Calculated properties

orthorhombic MgIn5Sn2 (Pbam, orthorhombic) by DFT (r2SCAN) => E_coh 2.50 eV atom⁻¹, Fermi-level density of states 0.46 per eV per atom, γ_bare 8.64 mJ/(mol K²), D_calc 6.77 g/cm^3, formation energy with SOC 0.027 eV atom⁻¹
tetragonal Ti2MoMn3 (P4/mmm, tetragonal) by DFT (r2SCAN) => E_coh 4.16 eV atom⁻¹, Fermi-level density of states 0.41 per eV per atom, γ_bare 5.82 mJ/(mol K²), D_calc 7.51 g/cm^3
tetragonal La5Ag (P4/mmm, tetragonal) by DFT (r2SCAN) => E_coh 3.86 eV atom⁻¹, Fermi-level density of states 1.29 per eV per atom, γ_bare 18.18 mJ/(mol K²), D_calc 6.36 g/cm^3
cubic Sc4Bi3 (I-43d, cubic) by r2SCAN+rVV10 => E_coh 4.27 eV atom⁻¹, Fermi-level density of states 0.33 per eV per atom, γ_bare 5.53 mJ/(mol K²), D_calc 7.67 g/cm^3, formation energy with SOC -0.746 eV atom⁻¹
Mg2In9Bi (P4/mmm) by DFT (r2SCAN) => E_coh 2.29 eV atom⁻¹, Fermi-level density of states 0.40 per eV per atom, γ_bare 11.4 mJ/(mol K²), D_calc 6.98 g/cm^3, formation energy with SOC -0.018 eV atom⁻¹
NpSi (Cmcm) by DFT (r2SCAN) => E_coh 5.11 eV atom⁻¹, Fermi-level density of states 0.70 per eV per atom, γ_bare 3.32 mJ/(mol K²), D_calc 9.80 g/cm^3, formation energy with SOC -0.555 eV atom⁻¹
monoclinic CsTlNpTe3 (P2_1/m, monoclinic) by r2SCAN+rVV10 => E_coh 3.60 eV atom⁻¹, Fermi-level density of states 0.25 per eV per atom, γ_bare 3.54 mJ/(mol K²), D_calc 6.69 g/cm^3, formation energy with SOC -0.969 eV atom⁻¹
orthorhombic Hf3MnIr2 (Cmmm, orthorhombic) by DFT (r2SCAN) => E_coh 6.83 eV atom⁻¹, Fermi-level density of states 0.28 per eV per atom, γ_bare 4.02 mJ/(mol K²), D_calc 16.09 g/cm^3, formation energy with SOC -0.741 eV atom⁻¹
MgIn6Ga (P4/mmm) by DFT (r2SCAN) => E_coh 2.37 eV atom⁻¹, Fermi-level density of states 0.34 per eV per atom, γ_bare 6.32 mJ/(mol K²), D_calc 6.68 g/cm^3
orthorhombic CaIn4Sn (Cmcm, orthorhombic) by DFT (r2SCAN) => E_coh 2.73 eV atom⁻¹, Fermi-level density of states 0.46 per eV per atom, γ_bare 6.54 mJ/(mol K²), D_calc 6.49 g/cm^3, formation energy with SOC -0.241 eV atom⁻¹
tetragonal CaZnIn5 (P4/mmm, tetragonal) by DFT (r2SCAN) => E_coh 2.45 eV atom⁻¹, Fermi-level density of states 0.35 per eV per atom, γ_bare 5.81 mJ/(mol K²), D_calc 6.46 g/cm^3
Nb2Cr4Si5 (Ibam) by DFT (r2SCAN) => E_coh 4.97 eV atom⁻¹, Fermi-level density of states 0.53 per eV per atom, γ_bare 13.6 mJ/(mol K²), D_calc 6.15 g/cm^3
tetragonal MgIn9Ga2 (P4/mmm, tetragonal) by DFT (r2SCAN) => E_coh 2.40 eV atom⁻¹, Fermi-level density of states 0.37 per eV per atom, γ_bare 10.4 mJ/(mol K²), D_calc 6.82 g/cm^3
rhombohedral Bi16Te3 (R-3m, rhombohedral) by r2SCAN+rVV10 => E_coh 2.61 eV atom⁻¹, Fermi-level density of states 0.06 per eV per atom, γ_bare 2.9 mJ/(mol K²), D_calc 9.24 g/cm^3, formation energy with SOC -0.052 eV atom⁻¹
tetragonal Mg2In8Ga (P4/mmm, tetragonal) by DFT (r2SCAN) => E_coh 2.34 eV atom⁻¹, Fermi-level density of states 0.38 per eV per atom, γ_bare 9.8 mJ/(mol K²), D_calc 6.36 g/cm^3
monoclinic Ba4SrCa (P2/m, monoclinic) by DFT (r2SCAN) => E_coh 2.01 eV atom⁻¹, Fermi-level density of states 1.02 per eV per atom, γ_bare 14.40 mJ/(mol K²), D_calc 3.16 g/cm^3